Simulation summary

Within r2SCAN meta-GGA, Os2B3 (P63/mmc) is found to have a unit cell volume of 96.10 Å³ and a number of formula units Z of 2.
Within MACE-MPA-0 (machine-learned potential), Hf3Ti3C4 (P3m1) is found to have a unit cell volume of 139.5 Å³ and a number of formula units Z of 1.
Within BEEF-vdW, Ba2SrCa7Zn2 (I4mm) is found to have a unit cell volume of 985.4 Å³ and a number of formula units Z of 2.
Within GGA-PBE, Cs2NaTiF6 (R-3m) is found to have a unit cell volume (hexagonal axes) of 1112 Å³, a number of atoms in the cell of 60 and a volume per atom of 18.54 Å³.
CaB2O4 (Pbcn) was studied in r2SCAN meta-GGA, where its unit cell volume equals 307.7 Å³ and its number of formula units Z equals 4.
Within PET-OMAD-S (machine-learned potential), RbYS2 (P-3m1) is found to have a unit cell volume (4 atoms) of 106.8 Å³ and a volume per atom of 26.71 Å³.
Within r2SCAN+rVV10, magnesium thioaluminate (P-3m1) is found to have a unit cell volume (7 atoms) of 143.6 Å³.
Within r2SCAN meta-GGA, Li3TlBi2 (P-3m1) is found to have a unit cell volume of 135.8 Å³ and a number of atoms in the cell of 6.
Y2ScGaC (P4/mmm) was studied in GGA-PBEsol, where its unit cell volume (Z = 1) equals 102.9 Å³ and its volume per atom equals 20.58 Å³.
Within r2SCAN meta-GGA, rock-salt zirconium mononitride is found to have a unit cell volume (Z = 4) of 96.45 Å³.
HfSnSi2O8 (Cmm2) was studied in GGA-PBE, where its unit cell volume (24 atoms) equals 246.0 Å³.
Within SevenNet-0 (machine-learned potential), SiGeO4 (Cmmm) is found to have a unit cell volume of 106.4 Å³ and a number of formula units Z of 2.
Ta8AlP3 (P422) was studied in GGA-PBEsol, where its unit cell volume (Z = 1) equals 186.9 Å³ and its volume per atom equals 15.58 Å³.
LuSF (P63/mmc) was studied in r2SCAN+rVV10, where its unit cell volume equals 220.4 Å³ and its number of atoms in the cell equals 12.
Within MACE-MPA-0 (machine-learned potential), V3WB8 (P6/mmm) is found to have a unit cell volume (Z = 1) of 96.70 Å³.
Within EAM (force field), Mg2Pd5Ag3Au2 (Cm) is found to have a unit cell volume of 396.9 Å³ and a number of formula units Z of 2.
Within r2SCAN+rVV10, HgCl (P21/c) is found to have a unit cell volume (16 atoms) of 420.0 Å³.
TlTiWO5F (Ima2) was studied in GGA-PBEsol, where its unit cell volume equals 552.6 Å³ and its number of formula units Z equals 4.
SrPrInSnO6 (Pc) was studied in r2SCAN meta-GGA, where its unit cell volume equals 272.0 Å³ and its number of formula units Z equals 2.
t-tellurium was studied in r2SCAN+D4, where its unit cell volume equals 104.7 Å³ and its number of atoms in the cell equals 3.
Within r2SCAN+rVV10, phosphorus pentachloride (P4/nmm) is found to have a unit cell volume of 320.0 Å³ and a number of formula units Z of 2.
Within HSE06 hybrid DFT, CrGaF6 (P3) is found to have a unit cell volume of 294.9 Å³, a number of formula units Z of 3 and a volume per atom of 12.29 Å³.
Within RPBE, Ge4TeS3 (Pm-3m) is found to have a unit cell volume (8 atoms) of 181.9 Å³.
IrReO4 (Cmmm) was studied in GGA-PBEsol, where its unit cell volume equals 128.5 Å³, its number of atoms in the cell equals 12 and its volume per atom equals 10.71 Å³.